Calculated properties

Compound; Space group; System; Functional; Remark; Result
Sc-Pt-Zn compound ScPt2Zn; Pmmn, no. 59; -; r2SCAN; -; "energy above the convex hull 18 meV atom⁻¹; atomisation energy per atom 5.25 eV atom⁻¹; DOS at the Fermi level 0.37 per eV per atom; unrenormalised electronic heat capacity coefficient 3.52 mJ/(mol K²); ρ_calc 13.18 g cm⁻³; formation enthalpy with spin-orbit coupling -1.000 eV atom⁻¹"
Fe2Sb (iron antimonide); P4/nmm, no. 129; -; r2SCAN; -; "energy above the convex hull 42 meV atom⁻¹; atomisation energy per atom 3.92 eV atom⁻¹; DOS at the Fermi level 0.40 per eV per atom; unrenormalised electronic heat capacity coefficient 2.79 mJ/(mol K²); ρ_calc 7.93 g cm⁻³; formation enthalpy with spin-orbit coupling 0.045 eV atom⁻¹"
Ca2Nb3Ge4 (calcium niobium germanide); P21/c, no. 14; -; r2SCAN; -; "energy above the convex hull 65 meV atom⁻¹; atomisation energy per atom 4.90 eV atom⁻¹; DOS at the Fermi level 0.56 per eV per atom; unrenormalised electronic heat capacity coefficient 11.79 mJ/(mol K²); ρ_calc 6.25 g cm⁻³"
Ca2As (calcium arsenide); I4/mmm, no. 139; -; r2SCAN+rVV10; -; "isochoric heat capacity CV at T = 50 K 25.2 J/(mol K); isochoric heat capacity CV at T = 100 K 52.2 J/(mol K); isochoric heat capacity CV at T = 200 K 67.8 J/(mol K); isochoric heat capacity CV at T = 298 K 71.4 J/(mol K); isochoric heat capacity CV at T = 600 K 74.1 J/(mol K); isochoric heat capacity CV at T = 1000 K 74.4 J/(mol K)"
BaNiPdP4 (barium nickel palladium phosphide); I-4m2, no. 119; -1.5% uniaxial strain along [100], other dimensions held; PBEsol+DMFT; -; Sommerfeld coefficient 5.334 mJ/(mol K²)
Mn-Ni compound Mn3Ni; P-4m2, no. 115; -; PBEsol+DMFT; -; Sommerfeld coefficient 27.220 mJ/(mol K²)
Cu2AgSbS4; I-42m, no. 121; -; r2SCAN; -; "S_vib at 50 K 46.4 J/(mol K); S_vib at 100 K 112.0 J/(mol K); S_vib at 200 K 214.4 J/(mol K); S_vib at 298 K 285.6 J/(mol K); S_vib at 600 K 420.0 J/(mol K); S_vib at 1000 K 520.8 J/(mol K)"
Hf2Ti3MoN6 (hafnium titanium molybdenum nitride); P-3m1, no. 164; -; PBEsol+DMFT; -; Sommerfeld coefficient 13.38 mJ/(mol K²)
TbTi2Ga4; I4/mmm; (101) surface, 4.2 Å film; PBEsol+DMFT; -; Sommerfeld coefficient 57.827 mJ/(mol K²)
MoRuCoAl; Pmmm; on the lattice of TaRuCoAl; PBEsol+DMFT; -; Sommerfeld coefficient 37.212 mJ/(mol K²)
Cu2PaF8 (copper protactinium fluoride); I-42m, no. 121; -; r2SCAN; -; "energy above the convex hull 34 meV atom⁻¹; atomisation energy per atom 4.84 eV atom⁻¹; DOS at the Fermi level 0.99 per eV per atom; unrenormalised electronic heat capacity coefficient 25.6 mJ/(mol K²); ρ_calc 6.01 g cm⁻³; formation enthalpy with spin-orbit coupling -2.923 eV atom⁻¹"
Sr-Pd-Zn compound Sr2Pd4Zn5; Fmmm, no. 69; -; r2SCAN; -; "energy above the convex hull 26 meV atom⁻¹; atomisation energy per atom 3.04 eV atom⁻¹; DOS at the Fermi level 0.29 per eV per atom; unrenormalised electronic heat capacity coefficient 7.6 mJ/(mol K²); ρ_calc 7.18 g cm⁻³"
La6Co2N (lanthanum cobalt nitride); C2/m, no. 12; -; PBEsol+DMFT; -; Sommerfeld coefficient 21.717 mJ/(mol K²)
VIr3; Pm-3m; -; r2SCAN; -; "energy above the convex hull 19 meV atom⁻¹; atomisation energy per atom 7.05 eV atom⁻¹; DOS at the Fermi level 0.44 per eV per atom; unrenormalised electronic heat capacity coefficient 4.20 mJ/(mol K²); ρ_calc 18.85 g cm⁻³; formation enthalpy with spin-orbit coupling -0.533 eV atom⁻¹"
Ba2YSe3; C2/m; -; r2SCAN+rVV10; -; "isochoric heat capacity CV at T = 50 K 67.2 J/(mol K); isochoric heat capacity CV at T = 100 K 118.2 J/(mol K); isochoric heat capacity CV at T = 200 K 140.4 J/(mol K); isochoric heat capacity CV at T = 298 K 145.2 J/(mol K); isochoric heat capacity CV at T = 600 K 148.8 J/(mol K); isochoric heat capacity CV at T = 1000 K 149.4 J/(mol K)"
Na2AgF4; P21/c; -; r2SCAN; -; "S_vib at 50 K 17.5 J/(mol K); S_vib at 100 K 58.1 J/(mol K); S_vib at 200 K 137.2 J/(mol K); S_vib at 298 K 196.0 J/(mol K); S_vib at 600 K 310.8 J/(mol K); S_vib at 1000 K 398.3 J/(mol K)"
Ga3VO7 (gallium vanadium oxide); R3m, no. 160; -; r2SCAN, harmonic; -; "high-to-low edge ratio of the lowest-lying vibrational band gap at the r2SCAN level (1 if no gap opens) 1.03; r2SCAN ZPE 74.0 meV atom⁻¹; r2SCAN phonon entropy Sph(298 K) 207 J/(mol K)"
Hf2PdZn; P4/mmm; -; r2SCAN; -; "energy above the convex hull 72 meV atom⁻¹; atomisation energy per atom 4.98 eV atom⁻¹; DOS at the Fermi level 0.77 per eV per atom; unrenormalised electronic heat capacity coefficient 7.28 mJ/(mol K²); ρ_calc 12.28 g cm⁻³; formation enthalpy with spin-orbit coupling -0.405 eV atom⁻¹"
Mg2PdAg; Fm-3m; -; r2SCAN; -; "lowest optical-branch frequency at the BZ center (negative for an imaginary mode) 95.37 cm⁻¹; average linear thermal expansion coefficient at 300 K 17.72 ppm/°C; Grüneisen parameter at 300 K 1.978; Cp at 300 K 97.64 J/(mol K); standard entropy at 298.15 K 142.92 J/(mol K)"
Al2ZnIr2NiHf3; Amm2, no. 38; -; r2SCAN; -; "energy above the convex hull 16 meV atom⁻¹; atomisation energy per atom 6.01 eV atom⁻¹; DOS at the Fermi level 0.53 per eV per atom; unrenormalised electronic heat capacity coefficient 11.34 mJ/(mol K²); ρ_calc 12.4 g cm⁻³; formation enthalpy with spin-orbit coupling -0.827 eV atom⁻¹"
AgGa3Cr8Se16 (silver gallium chromium selenide); P-4m2, no. 115; -; r2SCAN; -; "energy above the convex hull 12 meV atom⁻¹; atomisation energy per atom 3.62 eV atom⁻¹; DOS at the Fermi level 0.23 per eV per atom; unrenormalised electronic heat capacity coefficient 15.1 mJ/(mol K²); ρ_calc 5.49 g cm⁻³"
Cr2CN; Pmmn, no. 59; -; PBEsol+DMFT; -; Sommerfeld coefficient 6.840 mJ/(mol K²)
AuAl5Te8 (gold aluminum telluride); P-42m, no. 111; -; r2SCAN+rVV10; -; "S_vib at 50 K 104 J/(mol K); S_vib at 100 K 232 J/(mol K); S_vib at 200 K 419 J/(mol K); S_vib at 298 K 545 J/(mol K); S_vib at 600 K 780 J/(mol K); S_vib at 1000 K 956 J/(mol K)"
PtGa with silver occupying 4 out of 12 platinum sites; -; -; r2SCAN; it fails the test of stability; "volume change on formation from the elements -11.6 %; formation enthalpy -0.463 eV/atom; E(compound) − E(competing phases) 0.078 eV/atom"
SrCa2PdPt6B2; R-3m; -; r2SCAN; -; "energy above the convex hull 15 meV atom⁻¹; atomisation energy per atom 5.56 eV atom⁻¹; DOS at the Fermi level 0.20 per eV per atom; unrenormalised electronic heat capacity coefficient 5.6 mJ/(mol K²); ρ_calc 12.07 g cm⁻³; formation enthalpy with spin-orbit coupling -0.828 eV atom⁻¹"
Cu3Sn with Zn on 3 of 30 Cu sites; -; -; r2SCAN; -; "volume change on formation from the elements -8.70 %; formation enthalpy 0.00909 eV/atom; E(compound) − E(competing phases) 0.051 eV/atom"
C15 Laves phase Pd2Ba; Fd-3m, no. 227; -; r2SCAN; -; "energy above the convex hull 0.0 meV atom⁻¹; atomisation energy per atom 4.06 eV atom⁻¹; DOS at the Fermi level 0.19 per eV per atom; unrenormalised electronic heat capacity coefficient 1.32 mJ/(mol K²); ρ_calc 9.04 g cm⁻³"
Sr-Au-Ga compound Sr3Au9Ga2; Immm, no. 71; -; r2SCAN; -; "energy above the convex hull 53 meV atom⁻¹; atomisation energy per atom 3.56 eV atom⁻¹; DOS at the Fermi level 0.34 per eV per atom; unrenormalised electronic heat capacity coefficient 11.2 mJ/(mol K²); ρ_calc 11.71 g cm⁻³; formation enthalpy with spin-orbit coupling -0.569 eV atom⁻¹"
Cu-Au-Al compound Cu8AuAl2; C2/m, no. 12; -; r2SCAN; -; "energy above the convex hull 39 meV atom⁻¹; atomisation energy per atom 3.92 eV atom⁻¹; DOS at the Fermi level 0.29 per eV per atom; unrenormalised electronic heat capacity coefficient 7.5 mJ/(mol K²); ρ_calc 9.13 g cm⁻³; formation enthalpy with spin-orbit coupling -0.128 eV atom⁻¹"
Sc5As2 (scandium arsenide); C2/c, no. 15; -; r2SCAN; -; "energy above the convex hull 38 meV atom⁻¹; atomisation energy per atom 4.61 eV atom⁻¹; DOS at the Fermi level 0.80 per eV per atom; unrenormalised electronic heat capacity coefficient 13.16 mJ/(mol K²); ρ_calc 4.15 g cm⁻³"
amorphous Ta3P; -; -; r2SCAN; a learned potential made the glass; "DOS at the Fermi level 0.54 per eV per atom; noninteracting Sommerfeld coefficient 1.6 ×10⁻⁴ k_B/K per atom"
BaAg2S2 (barium silver sulfide); P-3m1, no. 164; -; PBEsol; -; standard entropy at 298.15 K 207.80 J/(mol K)